Computed values

compound & symmetry & method & remark & result \\
\hline
Ge7Si25 & P1 & r2SCAN + spin-orbit coupling & The undoped crystal's own electrons and holes change the coefficient by 10 μV/K or more up to 10¹⁸ per cm³ at 600 K and up to 10¹⁹ at 900 K, and the second set's often at heavier doping and lower temperature too. Those values hang on the gap, and on giving electrons and holes the same relaxation time. r2SCAN usually makes a gap too narrow. HSE06 gives these bands a gap of 1.03 eV & S_undoped(600 K) -10 μV/K; S_undoped(900 K) 6 μV/K \\
Zn2Si2As3P & C2 & HSE06 + spin-orbit coupling & - & S_undoped(900 K) -99 μV/K \\
O3-NaRhO2 & R-3m & r2SCAN + spin-orbit coupling & The undoped crystal's own electrons and holes change the coefficient by 10 μV/K or more up to 10¹⁸ per cm³ at 900 K, and the second set's often at heavier doping and lower temperature too. Those values hang on the gap, and on giving electrons and holes the same relaxation time. r2SCAN usually makes a gap too narrow. HSE06 gives these bands a gap of 3.22 eV; The holes are so heavy that they may hop rather than move in bands, which the calculation assumes & S_undoped(900 K) -745 μV/K \\
Cu3Au-type Pt3Pb & - & r2SCAN + spin-orbit coupling & The undoped crystal's own electrons and holes change the coefficient by 10 μV/K or more up to 10²¹ per cm³ at 300 K, up to 10²¹ at 600 K and up to 10²¹ at 900 K, and the second set's often at heavier doping and lower temperature too. Those values hang on the overlap, and on giving electrons and holes the same relaxation time. HSE06 gives these bands no gap & S_undoped(300 K) 28 μV/K; S_undoped(600 K) 25 μV/K; S_undoped(900 K) 13 μV/K \\
zirconium(I) bromide & R-3m, rhombohedral & r2SCAN + spin-orbit coupling & The undoped crystal's own electrons and holes change the coefficient by 10 μV/K or more up to 10²⁰ per cm³ at 300 K, up to 10²⁰ at 600 K and up to 10²⁰ at 900 K, and the second set's often at heavier doping and lower temperature too. Those values, of which some even have their sign reversed, hang on the gap, and on giving electrons and holes the same relaxation time. r2SCAN usually makes a gap too narrow. HSE06 gives these bands a gap of 0.13 eV & S_undoped(600 K) -11 μV/K; S_undoped(900 K) -20 μV/K \\
Bi2ZnO4 & C2/m, monoclinic & r2SCAN + spin-orbit coupling & - & S_undoped(900 K) -582 μV/K \\
Ba5Bi2OSe & P4/mmm, tetragonal & HSE06 + spin-orbit coupling & - & S_undoped(300 K) 186 μV/K; S_undoped(600 K) 114 μV/K; S_undoped(900 K) 87 μV/K \\
monoclinic barium bismuth oxide & C2/m, monoclinic & HSE06 + spin-orbit coupling & - & S_undoped(600 K) -171 μV/K; S_undoped(900 K) -119 μV/K \\
BiSiTe3 & R-3, rhombohedral & HSE06 + spin-orbit coupling & - & S_undoped(300 K) -326 μV/K; S_undoped(600 K) -176 μV/K; S_undoped(900 K) -92 μV/K \\
Pt3Ga7 & Im-3m, cubic & r2SCAN + spin-orbit coupling & The undoped crystal's own electrons and holes change the coefficient by 10 μV/K or more up to 10²¹ per cm³ at 300 K, up to 10²¹ at 600 K and up to 10²¹ at 900 K, and the second set's often at heavier doping and lower temperature too. Those values, of which some even have their sign reversed, hang on the overlap, and on giving electrons and holes the same relaxation time. HSE06 gives these bands no gap & S_undoped(300 K) -1 μV/K; S_undoped(600 K) -1 μV/K; S_undoped(900 K) -1 μV/K \\
SnIrS & P2_1/c, monoclinic & HSE06 + spin-orbit coupling & - & intrinsic S(600 K) along the σ_max axis 440 μV/K; intrinsic S(900 K) along the σ_max axis 303 μV/K; Seebeck coefficient S of the undoped material at 600 K along the axis of second-highest conductivity -178 μV/K; Seebeck coefficient S of the undoped material at 900 K along the axis of second-highest conductivity -118 μV/K; Seebeck coeff. (intrinsic, 3rd most conductive direction, 600 K) -229 μV/K; Seebeck coeff. (intrinsic, 3rd most conductive direction, 900 K) -166 μV/K \\
FeAsP & P21/c & r2SCAN + spin-orbit coupling & The undoped crystal's own electrons and holes change the coefficient by 10 μV/K or more up to 10¹⁹ per cm³ at 600 K and up to 10²⁰ at 900 K, and the second set's often at heavier doping and lower temperature too. Those values, of which some even have their sign reversed, hang on the gap, and on giving electrons and holes the same relaxation time. r2SCAN usually makes a gap too narrow & Seebeck coeff. (intrinsic, 3rd most conductive direction, 300 K) 251 μV/K; Seebeck coeff. (intrinsic, 3rd most conductive direction, 600 K) 152 μV/K; Seebeck coeff. (intrinsic, 3rd most conductive direction, 900 K) 96 μV/K \\
β-indium(II) selenide & - & r2SCAN + spin-orbit coupling & The undoped crystal's own electrons and holes change the coefficient by 10 μV/K or more up to 10¹⁸ per cm³ at 900 K, and the second set's often at heavier doping and lower temperature too. Those values hang on the gap, and on giving electrons and holes the same relaxation time. r2SCAN usually makes a gap too narrow. HSE06 gives these bands a gap of 1.18 eV & S_undoped(600 K) -319 μV/K; S_undoped(900 K) -233 μV/K \\
Ba3Sb2P & P-62m & HSE06 + spin-orbit coupling & - & thermoelectric power of the undoped crystal parallel to the a axis at 300 K 466 μV/K; thermoelectric power of the undoped crystal parallel to the a axis at 600 K 353 μV/K; thermoelectric power of the undoped crystal parallel to the a axis at 900 K 277 μV/K; undoped thermopower at 300 K with ∇T along c -845 μV/K; undoped thermopower at 600 K with ∇T along c -535 μV/K; undoped thermopower at 900 K with ∇T along c -424 μV/K \\
Al2CTe & I-42d, tetragonal & HSE06 + spin-orbit coupling & - & S_undoped(900 K) -364 μV/K \\
niobium diantimonide & C2/m, monoclinic & r2SCAN + spin-orbit coupling & The undoped crystal's own electrons and holes change the coefficient by 10 μV/K or more up to 10²⁰ per cm³ at 300 K, up to 10²¹ at 600 K and up to 10²¹ at 900 K, and the second set's often at heavier doping and lower temperature too. Those values, of which some even have their sign reversed, hang on the overlap, and on giving electrons and holes the same relaxation time. HSE06 gives these bands no gap & intrinsic S(300 K) along the σ_max axis -16 μV/K; intrinsic S(600 K) along the σ_max axis -45 μV/K; intrinsic S(900 K) along the σ_max axis -53 μV/K; Seebeck coefficient S of the undoped material at 300 K along the axis of second-highest conductivity -1 μV/K; Seebeck coefficient S of the undoped material at 600 K along the axis of second-highest conductivity -10 μV/K; Seebeck coefficient S of the undoped material at 900 K along the axis of second-highest conductivity -11 μV/K \\
AuAsTe & Pca2_1, orthorhombic & HSE06 + spin-orbit coupling & - & S_undoped(600 K) -149 μV/K; S_undoped(900 K) -108 μV/K \\
PbSe3 & P2_1/m, monoclinic & HSE06 + spin-orbit coupling & - & S_undoped(300 K) 125 μV/K; S_undoped(600 K) 105 μV/K; S_undoped(900 K) 100 μV/K \\
MgHg3S4 & P-43m, cubic & HSE06 + spin-orbit coupling & - & S_undoped(900 K) -494 μV/K \\
ZnSnSbAs & Cc, monoclinic & r2SCAN + spin-orbit coupling & The undoped crystal's own electrons and holes change the coefficient by 10 μV/K or more up to 10¹⁸ per cm³ at 300 K, up to 10¹⁹ at 600 K and up to 10¹⁹ at 900 K, and the second set's often at heavier doping and lower temperature too. Those values, of which some even have their sign reversed, hang on the gap, and on giving electrons and holes the same relaxation time. r2SCAN usually makes a gap too narrow. HSE06 gives these bands a gap of 0.45 eV & intrinsic S(300 K) along the σ_max axis -82 μV/K; intrinsic S(600 K) along the σ_max axis -69 μV/K; intrinsic S(900 K) along the σ_max axis -78 μV/K; Seebeck coefficient S of the undoped material at 300 K along the axis of second-highest conductivity -169 μV/K; Seebeck coefficient S of the undoped material at 600 K along the axis of second-highest conductivity -136 μV/K; Seebeck coefficient S of the undoped material at 900 K along the axis of second-highest conductivity -140 μV/K \\
AgScHfS4 & Imma, orthorhombic & r2SCAN + spin-orbit coupling & The undoped crystal's own electrons and holes change the coefficient by 10 μV/K or more up to 10¹⁸ per cm³ at 900 K, and the second set's often at heavier doping and lower temperature too. Those values hang on the gap, and on giving electrons and holes the same relaxation time. r2SCAN usually makes a gap too narrow. HSE06 gives these bands a gap of 1.55 eV & S_undoped(600 K) -124 μV/K; S_undoped(900 K) -72 μV/K \\
La2PtO4 & Cmce, orthorhombic & HSE06 + spin-orbit coupling & - & thermoelectric power of the undoped crystal parallel to the a axis at 900 K 1076 μV/K; undoped thermopower at 900 K with ∇T along b -514 μV/K; undoped thermopower at 900 K with ∇T along c -511 μV/K \\
Bi3SeS3 & P2_1/m, monoclinic & r2SCAN + spin-orbit coupling & The undoped crystal's own electrons and holes change the coefficient by 10 μV/K or more up to 10²¹ per cm³ at 300 K, up to 10²¹ at 600 K and up to 10²¹ at 900 K, and the second set's often at heavier doping and lower temperature too. Those values, of which some even have their sign reversed, hang on the overlap, and on giving electrons and holes the same relaxation time. r2SCAN can close a real gap. HSE06 gives these bands no gap & Seebeck coeff. (intrinsic, 3rd most conductive direction, 300 K) -15 μV/K; Seebeck coeff. (intrinsic, 3rd most conductive direction, 600 K) -32 μV/K; Seebeck coeff. (intrinsic, 3rd most conductive direction, 900 K) -49 μV/K \\
Ag2MgSiTe4 & I-42m, tetragonal & r2SCAN + spin-orbit coupling & The undoped crystal's own electrons and holes change the coefficient by 10 μV/K or more up to 10¹⁸ per cm³ at 900 K, and the second set's often at heavier doping and lower temperature too. Those values hang on the gap, and on giving electrons and holes the same relaxation time. r2SCAN usually makes a gap too narrow. HSE06 gives these bands a gap of 1.22 eV & S_undoped(600 K) -288 μV/K; S_undoped(900 K) -129 μV/K \\